Simulation summary

formula & space group & system & method & remark & result \\
\hline
P63/mmc Ru(0001) on I-4 InPS4(100) & - & - & r2SCAN+rVV10 & - & shortest distance across the interface 2.20 Å; interfacial dipole energy -0.337 eV \\
α-quartz SiO$_{2}$ & - & C–K defect pair ($\mathrm{C_{Si}}$–$\mathrm{K_{i}}$) & DFT (r2SCAN) & - & charge-state transition level (+2/+1) referenced to the VBM -0.06 eV; charge-state transition level (+1/0) referenced to the VBM 4.33 eV \\
Tl2MnSiSe4 & I-42m & - & r2SCAN+rVV10 & - & occupation n_4p per Se atom 4.6; centroid of the occupied Se 4p PDOS (E$_{VBM}$ = 0) -2.35 eV \\
In(NO$_{3}$)$_{3}$ & Cc & - & DFT (r2SCAN) & signs depend on the cell's orientation & electronic part of the linear electro-optic coefficient r$_{33}$ 2.00 pm/V; electronic part of the linear electro-optic coefficient r$_{42}$ 0.29 pm/V; electronic part of the linear electro-optic coefficient r$_{23}$ 0.30 pm/V; electronic part of the linear electro-optic coefficient r$_{11}$ -0.55 pm/V; electronic part of the linear electro-optic coefficient r$_{62}$ 0.70 pm/V; electronic part of the linear electro-optic coefficient r$_{21}$ 0.69 pm/V \\